formula; space group; system; method; average volume per atom [Å3/atom]
F2 N2 Zn1; C2/m; -; r2SCAN+D3(BJ); 14
RhCu; P4/nmm; -; r2SCAN; 13
ordered Sc0.25Ga0.75N; P63mc; -; HSE06; 12
Ca3 N6 Pu2 U1; C2/m; -; r2SCAN; 15
Ga1 Pd1 Sn3; C2/m; -; r2SCAN; 23
Ba3 Ga2 Sr2; C2/m; -; r2SCAN; 45
Ir1 La4 O7; C2/m; -; r2SCAN; 16
ordered TiGe0.125Si0.875; P-1; -; r2SCAN; 15
Ba2Ag8S7; Pmn21; -; r2SCAN; 22
C1 N1; P63/mmc; -; r2SCAN; 12
Ba1 Ca2 Cd1 In1 Zn2; R3m; -; HSE06; 31
γ-InSe; -; -; LDA; 28
Al1 Ir2 Y1 Zr1; I-4m2; -; HSEsol+SOC; 19
Ac2 Ca1 O6 Tc1; P21/c; -; r2SCAN; 15
Ca2 Cu1 Ga1; Pmc21; -; r2SCAN+rVV10; 25
Ba4PbO5; I4; +3% biaxial strain in the (001) plane; PET-OMat-S (machine-learned potential); 22
Al1 Cu3 O6 Y2; C2/m; -; PBEsol; 13
Al1 Fe1 Ge1; I4mm; -; r2SCAN; 13
Cd1 O3 Zr1; R-3; -; r2SCAN; 13
As1 Ba6 Br4 Cl2 Sb1; I4/mmm; -; TM; 41
Ge1 S3 Se1; P1; -; r2SCAN+rVV10; 25
Ba4Pd2HfO8; Immm; -; HSE06; 16
Al1 As1 Ga2 Se3; Cm; -; PBEsol; 24
Ag2 Al1 Y2; Immm; -; r2SCAN; 23